Computed values

Compound & Symmetry & Functional & Result \\
\hline
Sc4C2SbTe & P-6m2 & r2SCAN & unscreened Drude plasma energy 3.68 eV; lowest of the three principal unscreened plasma energies 0.40 eV; lowest plasmon energy 6.14 eV; solar absorptance α_s (opaque) 50 %; visible light transmittance of a 10 nm film 33 %; energy width ΔE of the hyperbolic window 0.22 eV \\
SrRh6Sn3Si & No. 187 & r2SCAN & unscreened Drude plasma energy 3.19 eV; lowest of the three principal unscreened plasma energies 2.97 eV; lowest plasmon energy 15.74 eV; plasmonic quality factor −ε_1/ε_2 at 633 nm 0.06; solar absorptance α_s (opaque) 43 %; visible light transmittance of a 10 nm film 24 % \\
dihafnium silicide & No. 189 & r2SCAN & unscreened Drude plasma energy 3.07 eV; lowest of the three principal unscreened plasma energies 2.05 eV; lowest plasmon energy 18.06 eV; solar absorptance α_s (opaque) 45 %; visible light transmittance of a 10 nm film 19 %; energy width ΔE of the hyperbolic window 0.00 eV \\
Ti5FeZn4 & P4/mmm & r2SCAN & unscreened Drude plasma energy 2.93 eV; lowest of the three principal unscreened plasma energies 1.35 eV; lowest plasmon energy 14.83 eV; solar absorptance α_s (opaque) 45 %; visible light transmittance of a 10 nm film 23 %; energy width ΔE of the hyperbolic window 0.00 eV \\
BaAgZnBi2 & No. 119 & r²SCAN+rVV10 & unscreened Drude plasma energy 3.72 eV; lowest of the three principal unscreened plasma energies 3.14 eV; lowest plasmon energy 10.32 eV; solar absorptance α_s (opaque) 52 %; visible light transmittance of a 10 nm film 31 %; energy width ΔE of the hyperbolic window 0.00 eV \\
CaAu & No. 63 & r2SCAN & unscreened Drude plasma energy 4.87 eV; lowest of the three principal unscreened plasma energies 4.07 eV; lowest plasmon energy 8.13 eV; plasmonic quality factor −ε_1/ε_2 at 633 nm 0.86; solar absorptance α_s (opaque) 39 %; visible light transmittance of a 10 nm film 52 % \\
NiSnP & No. 14 & r2SCAN & unscreened Drude plasma energy 2.11 eV; lowest of the three principal unscreened plasma energies 1.68 eV; lowest plasmon energy 17.85 eV; solar absorptance α_s (opaque) 43 %; visible light transmittance of a 10 nm film 14 %; energy width ΔE of the hyperbolic window 0.00 eV \\
Zr2P3S & No. 99 & r2SCAN & unscreened Drude plasma energy 4.91 eV; lowest of the three principal unscreened plasma energies 1.08 eV; lowest plasmon energy 19.90 eV; solar absorptance α_s (opaque) 47 %; visible light transmittance of a 10 nm film 20 %; energy width ΔE of the hyperbolic window 0.60 eV \\
YNi4Sn2 & I4/mcm & r2SCAN & unscreened Drude plasma energy 3.71 eV; lowest of the three principal unscreened plasma energies 3.25 eV; lowest plasmon energy 13.97 eV; plasmonic quality factor −ε_1/ε_2 at 633 nm 0.05; solar absorptance α_s (opaque) 46 %; visible light transmittance of a 10 nm film 32 % \\
Sc3Cu2In3 & No. 189 & r2SCAN & unscreened Drude plasma energy 4.13 eV; lowest of the three principal unscreened plasma energies 3.17 eV; lowest plasmon energy 12.90 eV; plasmonic quality factor −ε_1/ε_2 at 633 nm 0.13; solar absorptance α_s (opaque) 41 %; visible light transmittance of a 10 nm film 28 % \\
Hf5CuSb3 & No. 193 & r2SCAN & unscreened Drude plasma energy 3.11 eV; lowest of the three principal unscreened plasma energies 2.44 eV; lowest plasmon energy 18.49 eV; solar absorptance α_s (opaque) 45 %; visible light transmittance of a 10 nm film 22 %; energy width ΔE of the hyperbolic window 0.00 eV \\
Y2Pt2Si3 & No. 63 & r2SCAN & unscreened Drude plasma energy 2.63 eV; lowest of the three principal unscreened plasma energies 1.97 eV; lowest plasmon energy 17.29 eV; solar absorptance α_s (opaque) 50 %; visible light transmittance of a 10 nm film 25 %; energy width ΔE of the hyperbolic window 0.00 eV \\